First-principles data

Within r2SCAN meta-GGA, monoclinic LaNb$_3$O$_9$ in C2 is found to have a low-frequency dielectric constant of 170.
tetragonal K$_2$NbCl$_6$ (potassium hexachloroniobate(IV)) in P4/mnc was studied in PBEsol+U (remark: has imaginary modes), where its low-frequency dielectric constant equals 9.
tetragonal AlBS$_4$Zn in I-4 was studied in r2SCAN meta-GGA, where its low-frequency dielectric constant equals 8.
K2Pt(CN)6 in P-31m was studied in r2SCAN meta-GGA, where its low-frequency dielectric constant equals 3.
Mn2Sc2O7 in Fd-3m was studied in PBEsol+U, where its low-frequency dielectric constant equals 27.
Within r2SCAN meta-GGA, monoclinic Ba$_4$Se$_8$SiSn in Pm (cell parameters taken from Ba$_4$SnSiS$_8$) is found to have a low-frequency dielectric constant of 13.